Computed values

At the DFT-r2SCAN level, CaMg2Bi2 in P-3m1 shows a unit cell volume of 150.4 Å³ and a number of atoms in the cell of 5.

At the vdW-DF-C09 level, Zn₃ScS₄ in Cmmm, no. 65 shows a unit cell volume (Z = 2) of 265.1 Å³ and a volume per atom of 16.57 Å³.

According to r2SCAN+rVV10, Bi₃SBr₃ in P2₁/m, no. 11 has a unit cell volume of 475.4 Å³ and a number of formula units Z of 2.

At the DFT-r2SCAN level, CrCm₆Si₂S₁₄ in P3, no. 143 shows a unit cell volume of 497.9 Å³, a number of atoms in the cell of 23 and a volume per atom of 21.65 Å³.

According to DFT (LDA), LaC in I4/mmm, no. 139 has a unit cell volume of 76.77 Å³ and a number of atoms in the cell of 4.

According to PET-OMat-S (machine-learned potential), Hf₂N₂S in P6₃/mmc, no. 194 has a unit cell volume of 142.6 Å³ and a number of atoms in the cell of 10.

At the SevenNet-0 (machine-learned potential) level, WO3 in Pm-3m shows a unit cell volume of 57.57 Å³ and a number of formula units Z of 1.

At the CHGNet 0.3.0+D3(BJ) (machine-learned potential) level, MgSb₂O₆ in C2/m, no. 12 shows a unit cell volume of 225.4 Å³ and a number of atoms in the cell of 18.

According to DFT-r2SCAN, MgZrFeGe₂ in C2/m, no. 12 has a unit cell volume of 331.7 Å³ and a number of atoms in the cell of 20.

At the MACE-MPA-0 (machine-learned potential) level, Zn4HfSn3O12 in P-1 shows a unit cell volume (20 atoms) of 229.7 Å³.

At the r2SCAN+rVV10 level, Hf₂Si₃Bi₂ in P2₁/m, no. 11 shows a unit cell volume of 1184 Å³ and a number of formula units Z of 8.

According to DFT-r2SCAN, BaGe(IO3)6 in R3 has a unit cell volume (hexagonal axes) of 1217 Å³ and a number of formula units Z of 3.

At the rVV10 level, MgSnO₂ in Imma, no. 74 shows a unit cell volume (Z = 4) of 280.5 Å³ and a volume per atom of 17.53 Å³.

At the r2SCAN+U level, CuO in Pbcm, no. 57 shows a unit cell volume (16 atoms) of 161.9 Å³.

At the DFT-r2SCAN level, Li₆BiP in R-3m, no. 166 shows a unit cell volume (hexagonal axes) of 383.3 Å³, a number of atoms in the cell of 24 and a volume per atom of 15.97 Å³.

According to r2SCAN+rVV10, Cu₂ZrSe₃ in C2/m, no. 12 has a unit cell volume (24 atoms) of 497.8 Å³ and a volume per atom of 20.74 Å³.

At the AM05 level, Au₄Si in Im-3m, no. 229 shows a unit cell volume (10 atoms) of 190.9 Å³.

At the SevenNet-l3i5 (machine-learned potential) level, Pd₂Sn₃ in P6₃/mmc, no. 194 shows a unit cell volume (Z = 2) of 222.4 Å³.

According to vdW-DF-C09, ordered ZrS₀.₅SeTe₀.₅ in Cm, no. 8 has a unit cell volume (12 atoms) of 302.7 Å³ and a volume per atom of 25.22 Å³.

According to DFT-r2SCAN, SrNiZn₂Ga in P4/mmm, no. 123 has a unit cell volume (Z = 1) of 99.35 Å³ and a volume per atom of 19.87 Å³.

At the DFT-r2SCAN level, GaTaN₂ in R3m, no. 160 shows a unit cell volume (hexagonal axes) of 132.5 Å³, a number of formula units Z of 3 and a volume per atom of 11.04 Å³.

At the DFT-r2SCAN level, HgLi3 in I4/mmm shows a unit cell volume of 134.9 Å³ and a number of formula units Z of 2.

At the DFT-HSE06 level, TiNbSi4 in P-1 shows a unit cell volume of 172.8 Å³ and a number of formula units Z of 2.

According to DFT-r2SCAN, AlSi₆P in R3m, no. 160 has a unit cell volume (hexagonal axes, 24 atoms) of 490.6 Å³ and a volume per atom of 20.44 Å³.

At the HISS level, SrLi₂GeS₂Se₂ in C2, no. 5 shows a unit cell volume of 359.1 Å³, a number of formula units Z of 2 and a volume per atom of 22.44 Å³.

According to DFT (LDA), Zn5S2SeTe2 in C222 has a unit cell volume of 902.3 Å³ and a number of formula units Z of 4.

At the r2SCAN+rVV10 level, GaThN in P4/nmm shows a unit cell volume of 131.2 Å³ and a number of atoms in the cell of 6.

According to GFN1-xTB (tight binding), In₄As₃Sb in R3m, no. 160 has a unit cell volume (hexagonal axes) of 712.9 Å³ and a number of formula units Z of 3.

According to DFT-r2SCAN, Mn₄NiAuN₂ in P-6m2, no. 187 (remark: doubtful) has a unit cell volume (8 atoms) of 91.01 Å³ and a volume per atom of 11.38 Å³.

At the r2SCAN+D4 level, Hg₃ZnSe₂Te₂ in R3m, no. 160 shows a unit cell volume (hexagonal axes) of 728.2 Å³, a number of formula units Z of 3 and a volume per atom of 30.34 Å³.

According to optPBE-vdW, Ti₃Ta₃C₄ in P3m1, no. 156 has a unit cell volume of 130.4 Å³, a number of formula units Z of 1 and a volume per atom of 13.04 Å³.

At the DFT-HSE06 level, ZrTiCu in I4mm shows a unit cell volume of 104.2 Å³ and a number of formula units Z of 2.